First-principles data

With r2SCAN, we obtain for TaY3O7 (P-1) a formation enthalpy of -3.72 eV atom⁻¹.
Calculations on AlFeGe (P4/nmm) with PBEsol yield a B_0 of 143 GPa.
With r2SCAN with HSE06 band edges, we obtain for P vacancy in AlSiP3 (Pnma) (site 8d at 0.11 0.06 0.61) an E(+1/0) - E_VBM of 0.54 eV and an E_CBM - E(+1/0) of 0.33 eV.
With r2SCAN, we obtain for PuLi2Cs2O4 (C2/m) a hole effective mass at 6 degrees from the direction perpendicular to the bc plane of 19 m_e.
Calculations on Y4GeSe2S (P2/m) with r2SCAN yield an yttrium 4d occupation number per atom of 2.1, a germanium 4s occupation number per atom of 1.3, a DOS-weighted average of E − E_F over occupied Ge 4s states of -8.70 eV, a germanium 4p occupation number per atom of 3.3, a DOS-weighted average of E − E_F over occupied Ge 4p states of -2.18 eV and a selenium 4p occupation number per atom of 4.7.
With r2SCAN, we obtain for BeCs2H4 (Pnma) a ΔE_hull of 0.0 meV/atom, a crystal binding energy relative to isolated atoms of 2.45 eV atom⁻¹ and a density of 3.42 g/cm^3.
With r2SCAN, we obtain for Sn5IrBa (P4/mmm) a V_zz(Ba) of 4.17 ×10²¹ V/m², an EFG asymmetry parameter η at the Ba site of 0.00, a Ba NQCC (absolute value) of 23.8 MHz and a highest Ba NQR frequency of 11.9 MHz.
Calculations on SrCoZr2N4 (Cmcm) with r2SCAN yield a d_NN(Co–N) of 1.93 Å, a d_NN(Zr–N) of 2.14 Å and a d_NN(Sr–N) of 2.56 Å.
Calculations on RhWTaTi (P4mm) with r2SCAN yield a bare intraband plasma frequency ħω_p of 3.58 eV, a minimum principal-axis bare plasma energy ħω_p,min of 2.46 eV, a position of the lowest plasmon resonance of 13.43 eV, a negative of the ratio of the real to the imaginary part of the permittivity at 633 nm of 0.25, a solar absorptance at zero transmittance of 37 % and a visible transmittance T_vis at a film thickness of 10 nm of 15 %.
Calculations on C14H15BrO4S (P-1) with r2SCAN+rVV10 yield a V_zz(S) of -20.0 ×10²¹ V/m², an EFG asymmetry parameter η at the S site of 0.22, a S NQCC (absolute value) of 33.6 MHz, a highest S NQR frequency of 16.9 MHz, a V_zz(Br) of 73.2 ×10²¹ V/m² and an EFG asymmetry parameter η at the Br site of 0.07.
Calculations on Mo2Zr2C3 (R-3m) with r2SCAN, from the optical spectrum yield an intraband plasma energy ħω_p of 4.96 eV.
Calculations on Y8AsP3Te3 (R-3m) with r2SCAN+rVV10 yield a R at λ = 450 nm of 30 %, a R at λ = 550 nm of 24 %, a R at λ = 633 nm of 24 % and a R at λ = 650 nm of 24 %.
With r2SCAN+rVV10, we obtain for Mg2Cs3Br5Cl2 (I4/mmm) a computed band gap of 4.19 eV.
With r2SCAN, we obtain for Pt2Co (Cmcm) a stiffness matrix element C11 of 309 GPa, a stiffness matrix element C12 of 191 GPa, a stiffness matrix element C13 of 196 GPa, a stiffness matrix element C22 of 308 GPa, a stiffness matrix element C23 of 189 GPa and a stiffness matrix element C33 of 304 GPa.
Calculations on Bi2MgSe4 (Fd-3m) with r2SCAN+rVV10 yield a stiffness matrix element C11 of 67.8 GPa, a stiffness matrix element C12 of 47.0 GPa and a stiffness matrix element C44 of 19.8 GPa.
Calculations on LiNa2K3PoO6 (Cc) with r2SCAN yield a ΔE_hull of 0.0 meV/atom, a crystal binding energy relative to isolated atoms of 3.49 eV atom⁻¹, a density of 4.03 g/cm^3 and a SOC-corrected formation energy of -1.479 eV atom⁻¹.